[r2SCAN+rVV10] amorphous 41.7In2O3-37.9SiO2-9.8Al2O3-10.6ZnO (mol%) (remark: a learned potential made the glass): phonon entropy S_ph (T = 300 K) = 2.31 k_B per atom, phonon zero-point energy = 76.3 meV atom⁻¹
[PBEsol+DMFT] Pt3Ni2Au in P4/mmm: electronic heat capacity coefficient = 39.768 mJ/(mol K²)
[r2SCAN, harmonic, at constant volume] wurtzite-derived ZnTiN2, element: Zn: C_V(298 K) from r2SCAN harmonic phonons = 73.2 J/(mol K)
[DFT-PBEsol] ZrOs in R-3m: directionally averaged linear coefficient of thermal expansion (CTE) at 300 K = 5.647 ×10⁻⁶ K⁻¹, Gruneisen gamma at 300 K = 1.676, constant-pressure heat capacity at 300 K = 47.82 J/(mol K), entropy at 298.15 K = 65.48 J/(mol K)
[PBEsol+DMFT] TiCoNiAl in P4222: electronic heat capacity coefficient = 8.444 mJ/(mol K²)
[DFT (r2SCAN)] CaLaAu2 in Amm2: energy above hull (E_hull) = 10 meV atom⁻¹, crystal binding energy relative to isolated atoms = 4.09 eV/atom, electronic density of states at the Fermi level N(E_F) = 0.72 per eV per atom, unrenormalized Sommerfeld coefficient γ_0 = 6.76 mJ/(mol K²), ρ = 8.98 g cm⁻³, formation energy with SOC = -0.894 eV/atom
[a learned potential, harmonic, on a structure that the potential relaxed and DFT didn't] TiCu5 in F-43m, element: Ti: upper-to-lower edge frequency ratio of the lowest phonon band gap (machine-learning potential, 1 if no gap) = 1.09, vibrational zero-point energy calculated with a machine learning force field = 31.6 meV atom⁻¹, vibrational entropy at 298 K by a learned potential = 199.8 J/(mol K), titanium phonon band centre from a machine-learned interatomic potential = 166 cm⁻¹, one-dimensional root-mean-square displacement of titanium at 298 K (MLIP) = 0.085 angstrom
[r2SCAN, harmonic, at constant volume] wurtzite BAs in P63mc: C_V(298 K) from r2SCAN harmonic phonons = 34.0 J/(mol K) [experimental value: BAs (zincblende, F-43m): heat capacity 34 J/(mol K) (300 K)]
[DFT-PBEsol] CuSnBi in F-43m (remark: doubtful: differences from other cells or methods may come from unequal k-meshes, smearings or other settings): directionally averaged linear coefficient of thermal expansion (CTE) at 300 K = 18.60 ×10⁻⁶ K⁻¹, Gruneisen gamma at 300 K = 2.290, constant-pressure heat capacity at 300 K = 76.38 J/(mol K), entropy at 298.15 K = 145.86 J/(mol K)
[r2SCAN+rVV10] CuInZrTe3 in Pnma: energy above hull (E_hull) = 62 meV atom⁻¹, crystal binding energy relative to isolated atoms = 3.99 eV/atom, electronic density of states at the Fermi level N(E_F) = 0.02 per eV per atom, unrenormalized Sommerfeld coefficient γ_0 = 0.36 mJ/(mol K²), ρ = 6.46 g cm⁻³, formation energy with SOC = -0.603 eV/atom
[DFT (r2SCAN)] ZnTi(SO4)3 in R3c: constant-volume heat capacity at 50 K = 53 J/(mol K), constant-volume heat capacity at 100 K = 122 J/(mol K), constant-volume heat capacity at 200 K = 212 J/(mol K), constant-volume heat capacity at 298 K = 272 J/(mol K), constant-volume heat capacity at 600 K = 360 J/(mol K), constant-volume heat capacity at 1000 K = 398 J/(mol K)
[DFT (r2SCAN)] PrMgNi4H4 in Pmn21: energy above hull (E_hull) = 84 meV atom⁻¹, electronic density of states at the Fermi level N(E_F) = 0.20 per eV per atom, unrenormalized Sommerfeld coefficient γ_0 = 4.7 mJ/(mol K²), ρ = 6.61 g cm⁻³, non-4f contribution to the total magnetic moment = 0.00 μB per formula unit
[r2SCAN+rVV10] Tl5Br6 in C2/m: energy above hull (E_hull) = 75 meV atom⁻¹, crystal binding energy relative to isolated atoms = 2.70 eV/atom, electronic density of states at the Fermi level N(E_F) = 0.23 per eV per atom, unrenormalized Sommerfeld coefficient γ_0 = 6.1 mJ/(mol K²), ρ = 6.30 g cm⁻³, formation energy with SOC = -0.750 eV/atom
[PBEsol+DMFT] V4InC2As in P-6m2: electronic heat capacity coefficient = 14.408 mJ/(mol K²)
[DFT (r2SCAN)] BaNiZn2Ga in P4/mmm: energy above hull (E_hull) = 75 meV atom⁻¹, crystal binding energy relative to isolated atoms = 2.77 eV/atom, electronic density of states at the Fermi level N(E_F) = 0.53 per eV per atom, unrenormalized Sommerfeld coefficient γ_0 = 6.25 mJ/(mol K²), ρ = 6.29 g cm⁻³
[DFT (r2SCAN)] YNi5B2 in Immm: energy above hull (E_hull) = 19 meV atom⁻¹, crystal binding energy relative to isolated atoms = 5.40 eV/atom, electronic density of states at the Fermi level N(E_F) = 0.49 per eV per atom, unrenormalized Sommerfeld coefficient γ_0 = 9.28 mJ/(mol K²), ρ = 7.61 g cm⁻³
[DFT (r2SCAN)] FeIr2Zn in P4/mmm: energy above hull (E_hull) = 10 meV atom⁻¹, crystal binding energy relative to isolated atoms = 5.33 eV/atom, electronic density of states at the Fermi level N(E_F) = 0.25 per eV per atom, unrenormalized Sommerfeld coefficient γ_0 = 2.36 mJ/(mol K²), ρ = 15.53 g cm⁻³, formation energy with SOC = -0.214 eV/atom
[PBEsol+DMFT] SrNiP in P-6m2: electronic heat capacity coefficient = 4.974 mJ/(mol K²)
[DFT (r2SCAN)] CaGeSi in C2/m: energy above hull (E_hull) = 15 meV atom⁻¹, crystal binding energy relative to isolated atoms = 4.03 eV/atom, electronic density of states at the Fermi level N(E_F) = 0.18 per eV per atom, unrenormalized Sommerfeld coefficient γ_0 = 1.23 mJ/(mol K²), ρ = 3.37 g cm⁻³
[PBEsol+DMFT] CoNiV2P4 in P-3m1: electronic heat capacity coefficient = 12.344 mJ/(mol K²)
[r2SCAN+U] Sc3CrO6 in R-3: constant-volume heat capacity at 50 K = 10 J/(mol K), constant-volume heat capacity at 100 K = 52 J/(mol K), constant-volume heat capacity at 200 K = 138 J/(mol K), constant-volume heat capacity at 298 K = 185 J/(mol K), constant-volume heat capacity at 600 K = 230 J/(mol K), constant-volume heat capacity at 1000 K = 242 J/(mol K)
[DFT (r2SCAN)] Sr2MgIn in P4/mmm: energy above hull (E_hull) = 39 meV atom⁻¹, crystal binding energy relative to isolated atoms = 2.24 eV/atom, electronic density of states at the Fermi level N(E_F) = 0.45 per eV per atom, unrenormalized Sommerfeld coefficient γ_0 = 4.28 mJ/(mol K²), ρ = 3.78 g cm⁻³
[DFT (r2SCAN)] TaNbRh2 in P4/mmm: energy above hull (E_hull) = 31 meV atom⁻¹, crystal binding energy relative to isolated atoms = 6.80 eV/atom, electronic density of states at the Fermi level N(E_F) = 0.76 per eV per atom, unrenormalized Sommerfeld coefficient γ_0 = 7.12 mJ/(mol K²), ρ = 12.74 g cm⁻³, formation energy with SOC = -0.479 eV/atom
[DFT (r2SCAN)] Tc5Si3 in I4/mcm: S_vib(50 K) = 13.6 J/(mol K), S_vib(100 K) = 60.0 J/(mol K), S_vib(200 K) = 148.8 J/(mol K), S_vib(298 K) = 216.0 J/(mol K), S_vib(600 K) = 346.4 J/(mol K), S_vib(1000 K) = 446.4 J/(mol K)